Formula, Space group, Functional, Result
Ti3Zn3N, Fd-3m, r2SCAN meta-GGA, rms displacement along one axis at 298 K (Ti) 0.066 Å; rms displacement along one axis at 298 K (Zn) 0.075 Å; rms displacement along one axis at 298 K (N) 0.066 Å
PbCdOCl2, P21/c, r2SCAN meta-GGA, rms displacement along one axis at 298 K (Pb) 0.132 Å; rms displacement along one axis at 298 K (Cd) 0.130 Å; rms displacement along one axis at 298 K (O) 0.119 Å; rms displacement along one axis at 298 K (Cl) 0.151 Å
Ba5V3O12F, P63/m, r2SCAN meta-GGA, rms displacement along one axis at 298 K (Ba) 0.097 Å; rms displacement along one axis at 298 K (V) 0.083 Å; rms displacement along one axis at 298 K (O) 0.121 Å; rms displacement along one axis at 298 K (F) 0.172 Å
Cr3RhN, "Pm-3m, No. 221", r2SCAN meta-GGA, rms displacement along one axis at 298 K (Cr) 0.075 Å; rms displacement along one axis at 298 K (Rh) 0.074 Å; rms displacement along one axis at 298 K (N) 0.061 Å
MgZn2WN4, "I-42m, No. 121", r2SCAN meta-GGA, rms displacement along one axis at 298 K (Mg) 0.078 Å; rms displacement along one axis at 298 K (Zn) 0.078 Å; rms displacement along one axis at 298 K (W) 0.056 Å; rms displacement along one axis at 298 K (N) 0.074 Å
LaCrSeO6, "P-31c, No. 163", r2SCAN+U, rms displacement along one axis at 298 K (La) 0.078 Å; rms displacement along one axis at 298 K (Cr) 0.065 Å; rms displacement along one axis at 298 K (Se) 0.060 Å; rms displacement along one axis at 298 K (O) 0.084 Å
YMoO3, "Pnma, No. 62", r2SCAN+U, rms displacement along one axis at 298 K (Y) 0.076 Å; rms displacement along one axis at 298 K (Mo) 0.058 Å; rms displacement along one axis at 298 K (O) 0.094 Å
ordered MgTe0.25Se0.75, "R3m, No. 160", r2SCAN+rVV10, rms displacement along one axis at 298 K (Mg) 0.130 Å; rms displacement along one axis at 298 K (Te) 0.128 Å; rms displacement along one axis at 298 K (Se) 0.118 Å